Calculated properties

Crystal; Space group; Theory; Upper-to-lower edge frequency ratio of the lowest phonon band gap (machine-learning potential, 1 if no gap); Zero-point vibrational energy (ZPVE) from a machine-learning interatomic potential [meV per atom]; MLIP vibrational entropy S_vib at 298 K [J/(mol K)]
Mg1 Mn1 O4 Sc1; P2/m, monoclinic; PET-OMat, harmonic, on a structure that the potential relaxed and DFT didn't; 1; 66.5; 123.9